formula & symmetry & theory & shortest P–O bond length [Å] & shortest Pb–O bond length [Å] & shortest Na–O bond length [Å] \\
\hline
Na2PbP2O7 & P-1 & r2SCAN meta-GGA & 1.51 & 2.31 & 2.34 \\